Calculations on orthorhombic PdTi$_{3}$N [Imma] with DFT-r2SCAN yield a resistivity times mean free path along worst axis of 30.6 ×10⁻¹⁶ Ω m².
Calculations on ZrTiTe3 [Cmc21] with r²SCAN+rVV10 yield a resistivity times mean free path along worst axis of 222 ×10⁻¹⁶ Ω m² and a spin polarisation of current of -15 %.
With DFT-r2SCAN, we obtain for orthorhombic Ca$_{7}$Ge$_{3}$N$_{2}$ [Cmmm] a resistivity times mean free path along worst axis of 734 ×10⁻¹⁶ Ω m².
Calculations on rhombohedral vanadium ditelluride (VTe$_{2}$) [R$\bar{3}$m] with r²SCAN+rVV10 yield a resistivity times mean free path along worst axis of 252 ×10⁻¹⁶ Ω m².
With DFT-r2SCAN, we obtain for orthorhombic AuYLa [Amm2] a resistivity times mean free path along worst axis of 25.1 ×10⁻¹⁶ Ω m².
Calculations on hexagonal Al$_{3}$RhSr$_{2}$ [P6$_{3}$/mmc] with DFT-r2SCAN yield a resistivity times mean free path along worst axis of 30.0 ×10⁻¹⁶ Ω m².
Calculations on Mg4PdAg2In [R-3m] with DFT-r2SCAN yield a resistivity times mean free path along worst axis of 12.2 ×10⁻¹⁶ Ω m².
Calculations on hexagonal Cu$_{2}$PdMg$_{3}$Y$_{3}$ [P$\bar{6}$2m] with DFT-r2SCAN yield a resistivity times mean free path along worst axis of 20.2 ×10⁻¹⁶ Ω m².